First-principles data

Formula, Symmetry, Case, Theory, Result
rock-salt LuS, Fm-3m, +0.75% biaxial strain in the (001) plane, GGA-PBEsol, "N(E) within ~0.2 eV of EF 0.412 states/eV per atom; mean carrier speed at the Fermi energy 9.386 10⁵ m/s; isotropically averaged Drude plasma energy 7.323 eV; Drude ħω_p (ab-plane component) 7.295 eV; bare c-axis plasma frequency ωp,c 7.380 eV; directionally averaged resistivity–mean free path product 9.283 10⁻¹⁶ Ω m²"
Ag1 Mn1 S4 Sn1, Imma, -, r²SCAN, largest site-resolved magnetic moment 3.72 μB; saturation magnetic polarisation Js 0.00 T; energy gain of the FM state over the most stable alternative spin configuration -17 meV per magnetic atom
F4 Li1 Mo1, P2/c, -, r²SCAN, computed Eg^dir 2.35 eV
B19 MoRh, Pmma, -, r²SCAN, atomic volume 14.5 Å³/atom
NaIn2AlTe4, I222, -, HSE, computed Eg^dir 1.84 eV
Ba1 La1 Te2, P63/mmc, -, GGA-PBE, ΔHf -1.66 eV atom⁻¹
L12 HfIr3, -, "(001) biaxial strain, ε = -1.2%", r²SCAN, in-plane ρ0 × λ (⊥ c) 8.097 10⁻¹⁶ Ω m²; product of resistivity and electron mean free path along the c direction 8.559 10⁻¹⁶ Ω m²; E_strained − E_unstrained 6.562 meV atom⁻¹; direction-averaged in-plane stress σip (positive for tension) -5.666 GPa
zinc-blende AlP, F-43m, -, PBE+D3, atomic volume 20.5 Å³/atom
K2 O7 Si2 Sn2, P-3m1, -, r²SCAN, ΔHf -2.40 eV atom⁻¹
NiIn2S4, P-3m1, -, r2SCAN+rVV10, computed Eg^dir 0.90 eV
Li2MgSiO4, I-42m, -, DD-r2SCANH, computed band gap 9.02 eV
As4 Bi2 Cs3 Rh6, I4mm, -, r²SCAN, atomic volume 25.8 Å³/atom
LaCo2Ni3, P6/mmm, -, GGA-PBE, atomic volume 14.4 Å³/atom
Al1 Cs1 F6 Mg1, Imma, -, HSE, computed Eg^dir 9.52 eV
Ca1 Ni3, R-3m, -, r²SCAN, magnetic moment 0.27 μ_B/atom
Be1 O7 S2, P-421m, -, r2SCAN+rVV10, ρ 2.64 g/cm³; E_hull (compound itself excluded from the hull) 50 meV atom⁻¹; cohesion energy 4.62 eV atom⁻¹